Within r²SCAN+rVV10, beta-LuAlB4 is found to have a volume of the conventional unit cell (Z = 4) of 233.3 Å³ and a volume per atom of 9.720 Å³.
Within r²SCAN+SOC, cubic rhodium aluminide (RhAl) (#198) is found to have a volume of the conventional unit cell of 109.9 Å³ and a number of atoms in the cell of 8.
Within r2SCAN, cubic Sc4Co3Ru (#229) is found to have a volume of the conventional unit cell (16 atoms) of 250.2 Å³ and a volume per atom of 15.64 Å³.
monoclinic AgHg2GaO4 (#10) was studied in MACE-MPA-0 (machine-learned potential), where its volume of the conventional unit cell (Z = 1) equals 122.6 Å³ and its volume per atom equals 15.32 Å³.
Within PBEsol, monoclinic Ti2NbMoS8 (#12) is found to have a volume of the conventional unit cell (Z = 2) of 432.8 Å³.
Within r²SCAN+rVV10, monoclinic BiAl3O6 (#15) is found to have a volume of the conventional unit cell (40 atoms) of 443.6 Å³.
Within PBEsol, cubic TaMoW2 (#225) is found to have a volume of the conventional unit cell of 255.8 Å³, a number of formula units Z of 4 and a volume per atom of 15.99 Å³.
Within LDA, cubic AuZn (#198) is found to have a volume of the conventional unit cell (8 atoms) of 120.1 Å³ and a volume per atom of 15.02 Å³.
Within rVV10, monoclinic InGaS3 (#11) is found to have a volume of the conventional unit cell of 239.5 Å³, a number of formula units Z of 2 and a volume per atom of 23.95 Å³.
Within r²SCAN+rVV10, Cs3Hg2PaSe6 (C2/m) is found to have a volume of the conventional unit cell of 811.4 Å³, a number of atoms in the cell of 24 and a volume per atom of 33.81 Å³.
orthorhombic YBiCo2Se5 (#63) was studied in r²SCAN+rVV10, where its volume of the conventional unit cell (Z = 4) equals 812.9 Å³.
blue vitriol (CuSO4·5H2O) was studied in r²SCANh, where its volume of the conventional unit cell equals 355.7 Å³, its number of atoms in the cell equals 42 and its volume per atom equals 8.470 Å³.
CdPbSSe (R3m) was studied in PBE, where its volume of the conventional unit cell (hexagonal axes) equals 300.9 Å³ and its number of atoms in the cell equals 12.
hcp molybdenum was studied in PBE, where its volume of the conventional unit cell equals 32.13 Å³ and its number of atoms in the cell equals 2.
FrRb2Ag3P2 (R-3m) was studied in rVV10, where its volume of the conventional unit cell (hexagonal axes, Z = 3) equals 719.8 Å³.
tetragonal CoPt3Fe12 (#123) was studied in EAM (force field) (remark: doubtful: it relaxed to a cell whose proportions differ from the given one's by over 8%), where its volume of the conventional unit cell equals 184.7 Å³ and its number of formula units Z equals 1.
Within r2SCAN, Pb (Fm-3m) is found to have a volume of the conventional unit cell (4 atoms) of 124.7 Å³.
rhombohedral Tl2NiMnO6 (#146) was studied in r²SCAN+U, where its volume of the conventional unit cell (hexagonal axes, 30 atoms) equals 335.4 Å³.
Within PBE, B20 CoSi (P213) is found to have a volume of the conventional unit cell of 86.93 Å³ and a number of atoms in the cell of 8.
Within r²SCAN+rVV10, trigonal CsNaLa2Th5Sb8 (#164) is found to have a volume of the conventional unit cell of 1199 Å³, a number of formula units Z of 2 and a volume per atom of 35.27 Å³.
monoclinic CdAu2Al (#8) was studied in PET-OMAD-S (machine-learned potential), where its volume of the conventional unit cell equals 139.2 Å³ and its number of formula units Z equals 2.
Within r2SCAN, cubic NaSbSe2 (#227) is found to have a volume of the conventional unit cell (Z = 16) of 1645 Å³.
Within r²SCAN+rVV10, beta-strontium cyanamide (#166) is found to have a volume of the conventional unit cell (hexagonal axes, Z = 3) of 203.6 Å³.
Within r2SCAN, monoclinic Ti2Fe3Pt4 (#12) is found to have a volume of the conventional unit cell (Z = 2) of 257.8 Å³.